Crystal, Symmetry, Case, Functional, Remark, Result
monoclinic HfFe5P3, P21/m, -, r2SCAN, -, avg. Bader vol. (Hf) 12.5 Å3; avg. Bader vol. (Fe) 10.2 Å3; avg. Bader vol. (P) 14.6 Å3
triclinic Rb2PbO2, P-1, -, r²SCAN+rVV10, -, calculated minimum direct band gap with spin-orbit coupling 2.11 eV
monoclinic Ag2CdSiSe3S, Cm, -, r²SCAN and r²SCAN+rVV10, -, largest electro-optic tensor element r_ij 4.45 pm/V; maximum n³r 80.3 pm/V; maximum electro-optic figure of merit n³r/ε (ε along the field) 8.13 pm/V
monoclinic C14H20CoSi2, P21, -, r²SCAN+rVV10, -, electron DOS mass m_de 3.8 m_0; N_C (300 K) 1.8e+20 per cm³; splitting between the lowest CB and the next like-spin CB 0.00 eV; energy separation to the opposite-spin conduction band minimum 0.54 eV; hole DOS mass m_dh 15 m_0; effective density of states at the valence band edge at 300 K 1.5e+21 per cm³
tetragonal Ca4Sb2S, I-42d, "Te_Sb, 1 of 8 replaced", PBEsol, "doubtful: the moment doesn't fit the electron count, so bands are partly filled on this k-mesh", total spin moment per cell 0.667 Bohr magnetons; largest atomic spin magnetic moment 0.021 Bohr magnetons
Ta2Ru3Sn2, R3m, -, r2SCAN, -, average partial charge on tantalum by Bader partitioning 1.33 e; average partial charge on ruthenium by Bader partitioning -1.08 e; average partial charge on tin by Bader partitioning 0.29 e
Zr2FeIn, P4/mmm, -, HSE06, doubtful: it relaxed to a cell whose proportions differ from the given one's by over 8%; without LO-TO splitting, highest optical phonon frequency at Γ 178 cm⁻¹
rhombohedral ordered Ga0.8Al0.2Sb, R3m, T/K = 600, r²SCAN+rVV10, -, "lattice thermal conductivity along the a axis 14 W/mK; κ_L,b 14 W/mK; c-axis lattice thermal conductivity 11 W/mK"
BaPdZn2, R-3m, +3.6% biaxial strain in the (0001) plane, HSE06, without LO-TO splitting, highest optical phonon frequency at Γ 140 cm⁻¹
triclinic ordered GeSe0.25S0.75, P-1, N_Se, HSE06, further charges may be stable, luminescence band width at 300 K for capture of an electron by the defect with charge 0 0.34 eV
triclinic MgV6O15, P1, -, r²SCAN+U, -, logarithmic volume derivative of the magnetic moment 0.23; bulk modulus (K) 85.2 GPa
Ti5Sn2As2, Cmce, -, r2SCAN, -, avg. Bader vol. (Ti) 11.7 Å3; avg. Bader vol. (Sn) 30.3 Å3; avg. Bader vol. (As) 22.1 Å3
La2Mg3Ge3, Im-3m, no spin, r2SCAN, -, calculated band gap E_g 0.00 eV
Ba3Al2Se6, C2/c, -, r²SCAN+rVV10, -, energy above the hull (EAH) 7 meV/atom; cohesive energy (E_coh) 4.60 eV atom⁻¹; density 4.72 g/cc
hexagonal lanthanum indium oxide, P63/mmc, "(11-20) surface, 7.6-Å-thick slab", TM, -, surface electron affinity (EA) 2.82 eV
tetragonal ordered W2Si0.25Ge0.75, P422, -, MACE-MPA-0 (machine-learned potential), -, minimum optical phonon frequency ω_min at the Γ point (imaginary modes negative) 44.50 cm⁻¹